DFT results

| crystal | space group | functional | remark | result | experimental value |
|---|---|---|---|---|---|
| Hg3Se2Cl2 | No. 199 | HSE | - | calculated minimum direct energy gap 2.96 eV; calculated SOC-corrected band gap 2.87 eV; calculated lowest direct bandgap including spin-orbit interaction 2.94 eV | band gap 3.2 eV |
| NdDy3S6 | No. 11 | HSE | 4f levels left out | calculated minimum direct energy gap 1.81 eV | - |